First-principles data

When MnTaNbO6 (space group P42nm, #102) is calculated with r2SCAN+U, the volume of the conventional unit cell (18 atoms) is 212.6 Å³.